First-principles data

Crystal; Space group; System; Theory; Mean phonon thermal conductivity at 300 K calculated with the r2SCAN functional [W/m·K]; experiment
strontium molybdenum oxide (SrMoO₄); I4₁/amd; temperature: 300; Boltzmann equation in r2SCAN; 3.49; SrMoO4 (tetragonal, I41/a): thermal conductivity = 4.2 W/(m K) (single crystal, along c, 300 K)